DFT results

| crystal | space group | system | method | remark | result |
|---|---|---|---|---|---|
| V<sub>9</sub>Sr<sub>6</sub>O<sub>2</sub>S<sub>22</sub> | P-1, no. 2 | - | DFT-r2SCAN | - | Pugh ratio (K/G) 2.35; P-wave velocity V<sub>P</sub> 4.76 km/s; transverse elastic wave velocity v<sub>t</sub> 2.48 km/s; Debye velocity 2.77 km/s; Debye temperature (Θ<sub>D</sub>) 301 K; lower limit of lattice thermal conductivity 0.72 W/(m·K) |
| AlGaNAs | P3m1, no. 156 | at a pressure of 3 GPa | TM | - | density of electronic states g(E) within roughly 0.2 eV on either side of the Fermi level 0.139 states/eV per atom |
| SnCuPtSc | F-43m, no. 216 | - | DFT-r2SCAN | - | reflectance dip wavelength 410 nm; R<sub>min</sub> at the reflectivity dip 35 % |
| RhZr<sub>2</sub>Hf | P4/mmm, no. 123 | - | SevenNet-0 (machine-learned potential) | - | G<sub>H</sub> 14.59 GPa; aggregate Young's modulus Y (VRH) 42.05 GPa; C11 149.0 GPa; C12 116.4 GPa; C13 107.0 GPa; C33 121.8 GPa |
| a-Zn–Sn–Ge–Al–O (16.7 at.% Zn, 10.7 at.% Sn, 7.2 at.% Ge, 5.2 at.% Al and 60.2 at.% O) | - | - | r2SCAN+rVV10 | a learned potential made the glass | specific heat capacity in the harmonic approximation at 100 K 0.199 J g⁻¹ K⁻¹; specific heat capacity in the harmonic approximation at 150 K 0.293 J g⁻¹ K⁻¹; specific heat capacity in the harmonic approximation at 200 K 0.367 J g⁻¹ K⁻¹; specific heat capacity in the harmonic approximation at 250 K 0.424 J g⁻¹ K⁻¹; specific heat capacity in the harmonic approximation at room temperature 0.466 J g⁻¹ K⁻¹; specific heat capacity in the harmonic approximation at 400 K 0.522 J g⁻¹ K⁻¹ |
| EuMg5As4 | P-3m1 | - | r2SCAN+U | - | average spin moment per Eu atom including induced moments 6.99 μ_B |
| MoSTe/WSeTe vdW heterojunction | - | - | HSE06 with r2SCAN's spin-orbit shift | - | theoretical E<sub>g</sub>(WSeTe) 1.493 eV; theoretical E<sub>g</sub>(MoSTe) 1.490 eV |
| Ag<sub>3</sub>SbSe<sub>3</sub> | P2<sub>1</sub>/c, no. 14 | - | DFT-r2SCAN | - | principal component of the electric field gradient at the antimony site -21.6 ×10²¹ V/m²; EFG asymmetry parameter η at the Sb site 0.26; size of the Sb NMR quadrupolar coupling C<sub>Q</sub> 284 MHz; max. NQR freq. (Sb) 84.1 MHz |
| TiScSbO<sub>6</sub> | P-31c, no. 163 | scandium-site magnesium (Mg<sub>Sc</sub>), under the most favorable growth conditions for the defect | r2SCAN with HSE06 band edges | - | defect formation energy of the 0 charge state for E<sub>F</sub> at the valence band edge 2.00 eV; defect formation energy of the -1 charge state for E<sub>F</sub> at the valence band edge 2.90 eV |
| interface between Tl (0001) and ThO<sub>2</sub> (111) | - | - | r2SCAN+rVV10 | - | separation between the metal and substrate slabs 2.78 angstrom |
| Cd3Sn2Se3TeS | Cm | - | DFT-HSE06 | - | average distance from the Sn site to its 4 nearest neighbors 2.865 angstrom |
| La6Ru2Ag | C2/m | - | DFT-r2SCAN | - | volume per atom 28.2 A^3/atom |
| VScO<sub>2</sub>Br<sub>2</sub> | Pmm2, no. 25 | - | r2SCAN+U+rVV10 | - | mean atoms-in-molecules (AIM) basin volume for Sc 9.0 Å3; mean atoms-in-molecules (AIM) basin volume for V 9.1 Å3; mean atoms-in-molecules (AIM) basin volume for O 13.2 Å3; mean atoms-in-molecules (AIM) basin volume for Br 35.0 Å3 |
| Al<sub>4</sub>Ba<sub>4</sub>Ge<sub>3</sub>Si | Pmm2, no. 25 | - | r2SCAN+rVV10 | the magnetic order is undecided | magnetic moment 0.06 μB/atom |
| NbZrFeCaO<sub>7</sub> | C2/c, no. 15 | - | r2SCAN+U | - | average net Bader charge per Ca atom 1.63 e; average net Bader charge per Fe atom 1.92 e; average net Bader charge per Zr atom 2.69 e; average net Bader charge per Nb atom 2.90 e; average net Bader charge per O atom -1.31 e |
| YNa<sub>3</sub>O<sub>3</sub> | Pm-3m, no. 221 | - | PET-OMAD-S (machine-learned potential) | without LO-TO splitting | highest-frequency Γ mode without LO–TO splitting 388 cm⁻¹ |